Computed values

compound	symmetry	theory	interband ε2 (0.5 eV)	interband ε2 (0.75 eV)	interband ε2 (1 eV)	interband ε2 (1.25 eV)	interband ε2 (1.5 eV)	interband ε2 (2 eV)
Ti2MnRh	Fm-3m	r2SCAN	46	29	25	29	38	39